DFT results

Within r²SCAN+U, CuNiAuO₄ (Imma, No. 74) (T = 600 K) (remark: metallic, and in good metals electrons carry most of the heat; the lattice part leaves out scattering by electrons, so may be too high) is found to have a κL,a of 3.5 W/mK, a κph ∥ b of 3.8 W/mK and a lattice thermal conductivity along [001] of 3.7 W/mK.
CaMg₂WN₄ (Pmn2₁, No. 31) was studied in r2SCAN meta-GGA, where its distance to the convex hull equals 1 meV/atom, its E_coh equals 5.22 eV/atom, its crystallographic density Dx equals 4.86 g/cm^3 and its E_form (SOC) equals -1.136 eV/atom.
Within r2SCAN meta-GGA, CaAg2In5 (Immm) is found to have a 11 component of the elastic stiffness tensor in Voigt notation of 79.2 GPa, a 12 component of the elastic stiffness tensor in Voigt notation of 37.0 GPa, a 13 component of the elastic stiffness tensor in Voigt notation of 32.9 GPa, a 22 component of the elastic stiffness tensor in Voigt notation of 101 GPa, a 23 component of the elastic stiffness tensor in Voigt notation of 49.3 GPa and a 33 component of the elastic stiffness tensor in Voigt notation of 72.6 GPa.
Within r²SCAN+rVV10, AlSnO2 (P21/c) is found to have a crystallographic density Dx of 5.40 g/cm^3, a decomposition energy ΔEd (compound minus competing phases) of 71 meV/atom, an E_coh of 5.63 eV/atom and a density of states at the Fermi energy of 0.07 per eV per atom.
The (100) surface of SrFeCoSi2 (I-4m2) (7.9 Å film) was studied in r2SCAN meta-GGA (remark: doubtful), where its E_vac − EF equals 3.79 eV.
Within r²SCAN with HSE06 band edges, the point defect V_O in Ba₃Lu₄O₉ (R32, No. 155) (on the 9d position, fractional coordinates 0.55, 0, 0) (remark: further charges may be stable; The perfect crystal gains by a distortion that a defect or a carrier set off in another calculation, so it is probably unstable at 0 K, and these numbers are for the undistorted form; From another starting structure this defect rearranged the whole cell, so a lower form exists, its energies are upper limits, and its levels may be wrong) is found to have a (+2/+1) double donor level above the valence band of 2.97 eV, a (+2/+1) double donor level below the conduction band of 1.73 eV, a (+1/0) donor level above the valence band of 3.88 eV and a (+1/0) donor level below the conduction band of 0.81 eV.
Within r²SCAN+rVV10, BaSnSe₂F (P4/nmm, No. 129) is found to have a heat of formation of -1.94 eV/atom.
Within DFT (PBEsol), Zr₂TiVN₄ (I4/mmm, No. 139) (remark: not the ground state) is found to have a frequency of the lowest Γ-point optical mode (negative values denote imaginary frequencies) of 121.6 cm^-1.
Within r2SCAN meta-GGA, ZrAs₂O₇ (C2/c, No. 15) is found to have a valence-band separation Ev1 − Ev2 of 0.00 eV.
Li₃Mn₂PuSe₆ (C2/m, No. 12) was studied in r2SCAN meta-GGA, where its Mn atomic magnetic moment μ(Mn) equals 4.16 Bohr magnetons and its Pu atomic magnetic moment μ(Pu) equals 4.42 Bohr magnetons.
Within N12, HfTiNbPb (P4mm, No. 99) (remark: without LO-TO splitting) is found to have a maximum zone-center phonon frequency (no LO-TO splitting) of 254 cm^-1.
the BAsO₄(100)/CdTe(110) interface was studied in r²SCAN+rVV10 with HSE06 band edges, where its valence-band edge of BAsO₄ above that of CdTe equals -6.02 eV and its conduction-band edge of BAsO₄ above that of CdTe equals -0.567 eV.
Within r²SCAN + SOC, FrSrAs (P4/nmm, No. 129) is found to have a spin-orbit-induced spin splitting in the valence band of 0.00 meV, a spin-splitting parameter α of the valence band of 0.00 eV Å, a SOC-induced conduction-band spin splitting of 0.00 meV and a linear spin-splitting coefficient of the conduction band of 0.00 eV Å.
Within HSE12s, YbAu₂ (P6/mmm, No. 191) (remark: 4f levels left out) is found to have a calculated E_gap of 0.00 eV.
Within r²SCAN+rVV10, Nb₅V₃S₂₀ (Cm, No. 8) is found to have a D(EF) of 0.082 per eV per atom.
BaAuSF (Cmme) was studied in r2SCAN meta-GGA, where its √⟨u_a²⟩ of S at 298 K equals 0.117 angstrom, its root-mean-square displacement of sulfur atoms along b at 298 K equals 0.121 angstrom, its rms displacement of S along c at 298 K equals 0.114 angstrom, its √⟨u_a²⟩ of F at 298 K equals 0.113 angstrom, its root-mean-square displacement of fluorine atoms along b at 298 K equals 0.117 angstrom and its rms displacement of F along c at 298 K equals 0.119 angstrom.
Within r²SCAN+rVV10, the (110) surface of stannite Cu₂ZnSiTe₄ (half a plane of Cu₂Te₂ termination above ZnSiTe₂) is found to have an isotropic part of the surface stress tensor (positive for tension) of 0.3 N/m.
Within r2SCAN meta-GGA, BaPt₄As₆ (C2/c, No. 15) is found to have a dimensionless Fröhlich coupling strength for electrons of 0.148, an electron polaron stabilization energy of 2.7 meV, a polaron effective mass m*p (electron) of 0.27 m0, a hole polaron coupling constant (Froehlich alpha) of 0.166, an Eb (hole polaron) of 3.0 meV and a hole polaron effective mass of 0.36 m0.
The point defect Cl_O in Ti₆O (C2/m, No. 12) (1/4 substitution) was studied in DFT (PBEsol), where its density of states within about 0.4 eV of the Fermi energy equals 0.928 states/eV per atom.
LuMo5 (P4/mmm) (+0.5% uniaxial strain along [100]) was studied in r2SCAN meta-GGA, where its frequency of the lowest Γ-point optical mode (negative values denote imaginary frequencies) equals 65.21 cm^-1.
The point defect Si_As in IrSbAs (P2₁/c, No. 14) was studied in HSE06 hybrid DFT, where its (0/-1) acceptor level above the valence band equals 0.00 eV and its (0/-1) acceptor level below the conduction band equals 1.27 eV.
Within r2SCAN meta-GGA, Ca₅MnS₆ (C2/m, No. 12) is found to have a mean atoms-in-molecules (AIM) charge on Ca of 1.51 e, a mean atoms-in-molecules (AIM) charge on Mn of 1.30 e and a mean atoms-in-molecules (AIM) charge on S of -1.48 e.
Within r2SCAN meta-GGA, Ba2Zn3Si4 (C2/m) is found to have a 55 component of the elastic stiffness tensor in Voigt notation of 40.4 GPa, a 66 component of the elastic stiffness tensor in Voigt notation of 44.9 GPa, a 15 component of the elastic stiffness tensor in Voigt notation of -12.1 GPa and a 35 component of the elastic stiffness tensor in Voigt notation of 12.1 GPa.
LiCrS₂ (C2/m, No. 12) (external pressure of 1.5 GPa) was studied in HSEsol, where its total magnetic moment per atom equals 0.00 μB/atom.